Simulation summary

Task: estimate the r2SCAN + spin-orbit coupling result for Cs$_{5}$GaBr$_{6}$ (space group #12).
Answer: r2SCAN gap with the coupling 4.37 eV